First-principles data

We ran HSE06+D3 on PbBi$_{7}$O$_{8}$Cl$_{8}$ [Pmm2, #25] and found that its magnetic moment is 0.00 μB/formula unit.